{"formula": "Tl3Zn2VF9", "sg": "P-3m1", "xc": "r²SCAN+U", "electron band mass [m₀]": 0.49}
{"formula": "SrY2Se4", "sg": "P2/m", "xc": "DFT-PBEsol", "electron band mass [m₀]": 0.40}
{"formula": "Li2MnNpCl8", "sg": "P2/m", "xc": "r²SCAN+U+rVV10", "electron band mass [m₀]": 8.50}
{"formula": "LuZrF7", "sg": "P21", "xc": "DFT (r2SCAN)", "electron band mass [m₀]": 4.20}
{"formula": "C20H8N2S4", "sg": "P21", "case": "under 4.5 GPa", "xc": "HSE06+D3(BJ)", "electron band mass [m₀]": 5.06}
{"formula": "C6H16I2N2Pd", "sg": "C2/c", "case": "at 3 GPa", "xc": "rVV10", "electron band mass [m₀]": 1.00}
{"formula": "ScAl6BN8", "sg": "P3m1", "xc": "DFT-PBEsol", "electron band mass [m₀]": 1.20}
{"formula": "Ba2HfSe4", "sg": "I4/mmm", "xc": "mBEEF", "electron band mass [m₀]": 0.26}
{"formula": "magnesium dibromide (MgBr2)", "sg": "P42/mnm", "xc": "r²SCAN, without spin-orbit coupling, over all directions", "electron band mass [m₀]": 0.31}
{"formula": "KGe3AsP2", "sg": "Pmc21", "xc": "r²SCAN+rVV10", "electron band mass [m₀]": 0.49}
{"formula": "Sr7O(BO3)4", "sg": "C2/c", "xc": "DFT (r2SCAN)", "electron band mass [m₀]": 0.95}
{"formula": "ordered Sn0.5Ge0.5O2", "sg": "Cmmm", "case": "(100) in-plane biaxial strain of -1.2%", "xc": "DFT-PBEsol", "electron band mass [m₀]": 0.20}